* ScOI (scandium oxyiodide) (P2/c), using the FeOI cell parameters: hybrid DFT (HSE06) computed energy band gap 2.87 eV